Calculated properties

Cu5Sn2Te7 (C2), (102) surface; r2SCAN (remark: on (102), next to Sn and Te); r2SCAN activation energy for H2 dissociation from the gas phase: 0.79 eV; transition-state (TS) energy for H2 splitting at the r2SCAN level: 0.79 eV; EFS(H2 dissociation, adjacent fragments, r²SCAN): 0.28 eV
tetragonal AgRhMg2Sb2(110) slab (No. 122); r2SCAN (remark: on (110), nearest to Rh); r2SCAN activation energy for H2 dissociation from the gas phase: 0.11 eV; transition-state (TS) energy for H2 splitting at the r2SCAN level: 0.11 eV
tetragonal Y4Sb3O(001) slab (No. 129); r2SCAN (remark: on the second side of (001), next to Sb and Y); r2SCAN activation energy for H2 dissociation from the gas phase: 1.68 eV; activation barrier Ea for H2(ads) dissociation calculated with the r2SCAN functional: 1.87 eV; transition-state (TS) energy for H2 splitting at the r2SCAN level: 1.68 eV; EFS(H2 dissociation, adjacent fragments, r²SCAN): 1.46 eV